First-principles data

With r2SCAN+U+rVV10, we obtain for Ag2MnAuBr6 [R3] a formation energy from the elements of -0.53 eV atom⁻¹.
With BEEF-vdW, we obtain for Al₂NiHf₆ [#189] a formation energy from the elements of -0.34 eV atom⁻¹.
With r2SCAN+U, we obtain for MnRb₂TeO₆ [#163] a formation energy from the elements of -1.69 eV atom⁻¹.
Calculations on Al₅Ni₂Co₂W [#160] with DFT-LDA (remark: doubtful: it includes the strain energy of another functional's geometry) yield a formation energy from the elements of -0.41 eV atom⁻¹.
With r2SCAN meta-GGA, we obtain for NbV5Ga6 [P2/m] a formation energy from the elements of -0.28 eV atom⁻¹.
With LAK, we obtain for TaNb2Cr4Mo [Pmmm] (remark: doubtful: it includes the strain energy of another functional's geometry) a formation energy from the elements of 0.46 eV atom⁻¹.
With r2SCAN meta-GGA, we obtain for NbScCd₂O₆ [#14] a formation energy from the elements of -2.51 eV atom⁻¹.
Calculations on Cu2SnSTe2 [Imm2] with r2SCAN meta-GGA yield a formation energy from the elements of -0.24 eV atom⁻¹.